At the r²SCAN level, Ga$_5$Si$_{11}$As$_4$ (#6) shows a formation energy of -0.14 eV per atom.
According to GGA-PBEsol, Al$_2$CS (#156) has a formation energy of -0.44 eV per atom.
According to r²SCAN, YZnSn (P63/mmc) has a formation energy of -0.61 eV per atom.
At the HSE level, CaPb2F6 (P-62m) shows a formation energy of -2.90 eV per atom.
According to r2SCAN+rVV10, Li3Ag9Au4Te8 (C2) has a formation energy of -0.27 eV per atom.
At the HSE level, PbAc2MnO6 (P21/c) shows a formation energy of -2.40 eV per atom.
According to r2SCAN+rVV10, KGeCl$_3$ (#148) has a formation energy of -1.47 eV per atom.
According to r2SCAN+rVV10, NiP (#61) has a formation energy of -0.48 eV per atom.
At the r2SCAN+rVV10 level, Na3PO4 (I-42m) shows a formation energy of -2.36 eV per atom. Experimentally, Na3PO4 (tetragonal, P-421c) has a formation enthalpy of -1917 kJ/mol (298 K).
At the r2SCAN+rVV10 level, BiSbSe$_2$S (#156) shows a formation energy of -0.32 eV per atom.
At the r²SCAN level, USbAs (P4/nmm) shows a formation energy of -0.78 eV per atom.
At the r²SCAN level, BaPdHg (#194) shows a formation energy of -0.64 eV per atom.
According to r2SCAN+rVV10, CsAuSe (#194) has a formation energy of -0.77 eV per atom.
According to r²SCAN, LiSrCrN$_3$ (#4) has a formation energy of -0.82 eV per atom.
According to r2SCAN+rVV10, Cs$_2$TaBr$_6$ (#225) has a formation energy of -1.57 eV per atom.
At the r²SCAN level, MnTcBr$_6$ (#146) shows a formation energy of -0.86 eV per atom.
At the r2SCAN+rVV10 level, Tl$_4$V$_2$O$_7$·2H$_2$O (#2) shows a formation energy of -1.59 eV per atom.
According to optB86b-vdW, KYF$_4$ (#141) has a formation energy of -3.84 eV per atom.
According to GGA-PBEsol, TiH$_2$ (#136) (remark: doubtful: it relaxed to a cell whose proportions differ from the given one's by over 8%) has a formation energy of -0.36 eV per atom. As measured, TiH2 (phase not stated) has a formation enthalpy of -144.35 kJ/mol (298 K).
According to r²SCAN, Cs2LiYSb2 (Ibam) has a formation energy of -0.90 eV per atom.
At the r²SCAN level, LaRh$_6$Be$_3$Si (#187) shows a formation energy of -0.60 eV per atom.
According to r²SCAN, Lu3Y2Pt2In (I-42m) has a formation energy of -0.91 eV per atom.
According to r2SCAN+rVV10, BaAlSiH (#156) has a formation energy of -0.56 eV per atom.
According to r2SCAN+rVV10, CaZnPCl (#186) has a formation energy of -1.48 eV per atom.